First-principles data

Compound; Symmetry; Functional; Result
HfZrN2; P-6m2; optB86b-vdW; "cell volume V 47.06 Å³; number of formula units Z 1"
CsAuAs2; R-3; r²SCAN; "conventional cell volume (hexagonal axes, Z = 9) 1262 Å³; volume per atom 35.06 Å³"
CuNiF5; P-1; r²SCAN; unit-cell volume (Z = 1) 81.97 Å³
LaAuRuO4; P2/c; r²SCAN; "unit-cell volume 226.8 Å³; number of formula units Z 2"
rock salt CsF; -; AM05; cell volume (Z = 4) 221.2 Å³
GeSSe; P3m1; LDA; "volume of the unit cell 60.05 Å³; number of atoms in the cell 3"
Ba2SrPb3O9; Cmmm; GGA-PBEsol; unit cell volume (30 atoms) 466.2 Å³
LaCoC2; Amm2; r²SCAN; unit-cell volume (Z = 2) 108.9 Å³
AgPt; P4/mmm; GGA-PBE; unit cell volume (2 atoms) 33.08 Å³
Tl2MnCl2F2; I4/mmm; r2SCAN+U+rVV10; "unit cell volume (Z = 2) 297.6 Å³; volume per atom 21.26 Å³"
Hf2WSiO8; I-4m2; PET-OMat-S (machine-learned potential); "cell volume 292.1 Å³; number of formula units Z 2"
WMoRh3Al7; P312; GGA-PBE; cell volume V (Z = 1) 179.1 Å³
AgCo4MnSe8; F-43m; GGA-PBEsol; "volume of the conventional unit cell (56 atoms) 1013 Å³; volume per atom 18.10 Å³"
AgCu8; P-31m; GFN1-xTB (tight binding); "volume of the conventional unit cell (Z = 1) 130.5 Å³; volume per atom 14.50 Å³"
LiGaGeSeS3; P1; GGA-PBEsol; "unit-cell volume 155.9 Å³; number of formula units Z 1"
Bi3NbO5; P-1; r2SCAN+rVV10; unit cell volume (Z = 8) 1287 Å³